DFT results

| formula | space group | method | result |
|---|---|---|---|
| CdCs2H4 | Pnma | r²SCAN | nearest neighbours (Cd–H) 1.83 Å; nearest neighbours (Cs–H) 3.08 Å |
| La3Au4Ga4 | Immm | r²SCAN | nearest neighbours (Au–Ga) 2.56 Å; nearest neighbours (La–Au) 3.28 Å |
| Sn2Ba3Sb2 | C2/m | r2SCAN+rVV10 | nearest neighbours (Sn–Sb) 2.84 Å; nearest neighbours (Ba–Sn) 3.40 Å |
| WK2Cl4F2 | C2/m | r2SCAN+U+rVV10 | nearest neighbours (W–F) 1.94 Å; nearest neighbours (W–Cl) 2.41 Å; nearest neighbours (K–F) 2.70 Å |
| SrCuN | Pnma | r²SCAN | nearest neighbours (Cu–N) 1.84 Å; nearest neighbours (Sr–N) 2.62 Å |
| V2AmRb3O8 | P-3m1 | r²SCAN | nearest neighbours (V–O) 1.65 Å; nearest neighbours (Am–O) 2.33 Å; nearest neighbours (Rb–O) 2.72 Å |
| Np3AgTl2S8 | Cm | r2SCAN+rVV10 | nearest neighbours (Ag–S) 2.60 Å; nearest neighbours (Np–S) 2.63 Å; nearest neighbours (Tl–S) 2.97 Å |
| Al10Mn2Hf | Cmcm | r²SCAN | nearest neighbours (Mn–Al) 2.51 Å; nearest neighbours (Al–Al) 2.58 Å; nearest neighbours (Hf–Al) 3.02 Å |
| MgLaN3 | P-1 | r²SCAN | nearest neighbours (N–N) 1.23 Å; nearest neighbours (Mg–N) 2.18 Å; nearest neighbours (La–N) 2.42 Å |
| PuAgGa | P-6m2 | r²SCAN | nearest neighbours (Ag–Ga) 2.78 Å; nearest neighbours (Pu–Pu) 3.07 Å |
| Pt4CaBa | F-43m | r²SCAN | nearest neighbours (Pt–Pt) 2.76 Å; nearest neighbours (Ba–Pt) 3.25 Å; nearest neighbours (Ca–Pt) 3.25 Å |
| NiVNb | Amm2 | r²SCAN | nearest neighbours (V–Ni) 2.37 Å; nearest neighbours (V–V) 2.37 Å; nearest neighbours (Ni–Ni) 2.39 Å; nearest neighbours (Nb–Ni) 2.74 Å |